Computed values

We ran PET-OMat-S (machine-learned potential) on SrCaAu2Sn2 (space group P-3m1) and found that its unit-cell volume is 156.2 Å³ and its number of atoms in the cell is 6.
When tetragonal Y2Bi (space group No. 129) is calculated with r²SCAN+rVV10, the volume of the unit cell (Z = 2) is 176.2 Å³.